Compound; Space group; Method; Result
BaSr5O6; C2/m; DFT-r2SCAN; "valence-band Fröhlich constant 5.36; average ħω_LO 55 meV"
hexagonal Sr2HfS3; No. 194; r²SCAN+rVV10; magnetic moment 0.00 μB/atom